DFT results

- ClF2La (space group R-3m): r²SCAN+D3(BJ) minimum optical phonon frequency ω_min at the Γ point (imaginary modes negative) 53.63 cm⁻¹